DFT results

compound	space group	case	experimental value	functional	remark	result
VMoB₂	Amm2	-	-	r2SCAN	-	magnetic moment 0.00 μB per atom
β-SnSe	-	+3% biaxial strain in the (001) plane, other dimensions held	unstrained SnSe (orthorhombic, Pnma): hole mass 0.15 m_e (density-of-states)	r²SCAN+rVV10	-	m_h* (harmonic average over directions) 0.122 m0; strain energy per atom 10.91 meV atom⁻¹; direction-averaged in-plane stress σ_ip (positive for tension) 2.007 GPa
V₆CrSn	Pm-3	-	-	r2SCAN	-	mean net atomic charge of V from Bader analysis 0.31 e; mean net atomic charge of Cr from Bader analysis -0.58 e; mean net atomic charge of Sn from Bader analysis -1.25 e
Nd₂Ni₂Al	Immm	-	-	r2SCAN	-	formation energy -0.42 eV/atom
AgNpH₂Cl₈	P-1	-	-	r²SCAN+rVV10	-	principal component of the electric field gradient at the silver site -2.44 ×10²¹ V/m²; EFG asymmetry parameter η at the Ag site 0.45; principal component of the electric field gradient at the hydrogen site 2.31 ×10²¹ V/m²; EFG asymmetry parameter η at the H site 0.03; magnitude of C_Q(H) 0.160 MHz; highest NQR transition frequency for H 0.121 MHz
SrMgP₃O₂N₅	P2₁/c	vacancy on the magnesium sublattice	-	r²SCAN with HSE06 band edges	further charges may be stable	zero-phonon line for electron capture in charge state -1 4.06 eV; lattice reorganization energy λ (e⁻ capture, initial q = -1) 0.88 eV; avg. phonon energy (e⁻ capture at q = -1) 98 meV; lower bound on the Huang–Rhys factor S for electron capture in charge state -1 8.9; classical activation energy for non-radiative electron capture by a centre of charge -1 2.90 eV; vertical emission energy for radiative electron capture by the -1 state 3.19 eV
Ag₂PdO₂	Immm	-	-	r²SCAN+SOC	The undoped crystal's own electrons and holes change the coefficient by 10 μV/K or more up to 10¹⁸ per cm³ at 300 K, up to 10²⁰ at 600 K and up to 10²⁰ at 900 K, and the second set's often at heavier doping and lower temperature too. Those values, of which some even have their sign reversed, hang on the gap, and on giving electrons and holes the same relaxation time. r2SCAN usually makes a gap too narrow. HSE06 gives these bands a gap of 1.10 eV	intrinsic c-axis conductivity per unit relaxation time (σ_c/τ) at T = 300 K 0.011 ×10¹⁸ per Ω m s; intrinsic c-axis conductivity per unit relaxation time (σ_c/τ) at T = 600 K 0.44 ×10¹⁸ per Ω m s; intrinsic c-axis conductivity per unit relaxation time (σ_c/τ) at T = 900 K 2.1 ×10¹⁸ per Ω m s
VNi₇	Fm-3m	-	-	r2SCAN	-	formation energy -0.05 eV/atom
GaPSiSe	P3m1	on the lattice of GaPSiS	-	LDA (VWN)	-	theoretical smallest valence-to-conduction band gap at the same k-point 1.746 eV
CoSbS	Pbca	-	-	r2SCAN	-	rms displacement of Co along the a axis at 298 K 0.059 Å; square root of the b-axis mean-square displacement of Co at 298 K 0.060 Å; Co c-axis RMS displacement at 298 K 0.060 Å; rms displacement of Sb along the a axis at 298 K 0.061 Å; square root of the b-axis mean-square displacement of Sb at 298 K 0.061 Å; Sb c-axis RMS displacement at 298 K 0.063 Å
Sr₁₀Mg₅WMo₄O₃₀	P-1	-	-	HSE06	-	theoretical electronic band gap E_g with SOC included 3.59 eV
LiCuSc₂Se₄	I-42m	-	-	PBEsol	-	bulk modulus 47 GPa
C₈H₁₀CoN₄O₆S₂	P-1	-	-	r²SCAN+rVV10	-	first-order pressure coefficient of the electronic gap -5.9 meV/GPa; theoretical band gap volume deformation potential 0.17 eV; theoretical a_V (lowest direct gap) 0.07 eV; slope of ln(magnetic moment) vs. ln(volume) -0.02; modulus of hydrostatic compression 29.4 GPa
FePd4Ni4	I4/mmm	-3% biaxial strain in the (110) plane	-	r2SCAN	-	mean density of states in a window of roughly ±0.2 eV centred on E_F 0.829 states/eV per atom; spin polarization around the Fermi energy -68.68 %; maximum atom-resolved spin moment 3.370 Bohr magnetons; strain energy per atom 19.20 meV atom⁻¹; direction-averaged in-plane stress σ_ip (positive for tension) -8.255 GPa
Co₂MoSi	P4/mmm	-	-	r2SCAN	-	DOS(E_F) 0.54 per eV per atom
K₅Co₈S₁₀	P1	-	-	r2SCAN	-	maximum magnetic moment on an individual atom 2.18 Bohr magnetons; magnetization 0.12 T; energy of the lowest non-ferromagnetic order relative to the ferromagnetic state -87 meV per magnetic atom
double perovskite La₂MgZrO₆	-	-	-	r²SCAN, of the electrons alone, at long wavelengths	-	birefringence 0.045; refractive index n 2.096
YSiO	R-3m	-	-	r2SCAN	-	Y phonon band center 177 cm-1; Si phonon band center 304 cm-1; O phonon band center 394 cm-1
LaScHfIr₂	I-4m2	-	-	r2SCAN	-	real relative permittivity (n² − k²) at 633 nm 2.0; imaginary part of the relative permittivity at 633 nm 15
V₅Mn₆Ge	Cmmm	(010)-oriented surface, 6.0 Å film	-	PET-OMat-S (machine-learned potential)	-	surface formation energy 3.02 J m⁻²
CeMn(PO₄)₂	P-3m1	-	-	r²SCAN+U	-	in-plane (ab) hole effective mass 3.6 m0; c-axis hole mass m_h,c 4.8 m0
InₓGa₁₋ₓSe (x = 0.104)	P-6m2	random-alloy phase	-	r²SCAN+rVV10	-	energy of mixing 5.2 meV atom⁻¹; interaction parameter of mixing Ω_mix 0.111 eV per shared site; ρ_calc 5.08 g/cm^3; excess volume relative to Vegard's law 0.2 %
MgCo₆P₄	P-6m2	-	-	r2SCAN	without LO-TO splitting	ω_max(Γ) 454 cm-1
MgPt₅	Cmmm	-	-	r2SCAN	-	min. optical phonon freq. at Γ (imag. as negative) 90.15 cm-1
Ti₃Ir₂Pd	P4/mmm	-	-	r2SCAN	-	real relative permittivity (n² − k²) at 633 nm 7.0; imaginary part of the relative permittivity at 633 nm 20
ErBiW₂O₉	Pnma	-	-	HSE06, corrected for spin-orbit coupling	-	formation energy -2.28 eV/atom
TlHF₂	R-3m	-	-	N12	-	min. optical phonon freq. at Γ (imag. as negative) -28.45 cm-1; average high-frequency dielectric constant 2.270; n_avg (long-wavelength limit, mean over directions) 1.507; birefringence Δn (n_e − n_o) -0.020
Ta₈Nb₃	C2/m	-	-	PBEsol	-	mean density of states in a window of roughly ±0.4 eV centred on E_F 1.333 states/eV per atom
Ti₆FeSb₂	P-62m	-	-	r2SCAN	-	interband imaginary permittivity ε″ at 0.5 eV 51; interband imaginary permittivity ε″ at 0.75 eV 42; interband imaginary permittivity ε″ at 1 eV 34; interband imaginary permittivity ε″ at 1.25 eV 30; interband imaginary permittivity ε″ at 1.5 eV 27; interband imaginary permittivity ε″ at 2 eV 20
Ca₂ZnIn	P4/mmm	-	-	r2SCAN	-	unscreened free-electron (Drude) plasma energy 5.64 eV; minimum unscreened ħω_p over polarizations 4.40 eV; lowest plasmon energy ħω_pl 11.50 eV; localised surface plasmon Q factor (−ε_1/ε_2) for 633 nm light 0.51; absorptance averaged over the solar spectrum in the opaque limit 33 %; fraction of daylight transmitted by a 10-nm-thick film 35 %
bromellite (BeO)	-	vacancy–hydrogen defect pair (V_O–Hᵢ)	-	r2SCAN	the atom fills the vacancy	metastable transition level ε(1+/0) measured from the VBM 6.56 eV
MgInTe₂	R-3m	-	-	r²SCAN+rVV10	-	interband imaginary permittivity ε″ at 0.5 eV 0.00; interband imaginary permittivity ε″ at 0.75 eV 0.00; interband imaginary permittivity ε″ at 1 eV 0.01; interband imaginary permittivity ε″ at 1.25 eV 0.73; interband imaginary permittivity ε″ at 1.5 eV 3.9; interband imaginary permittivity ε″ at 2 eV 16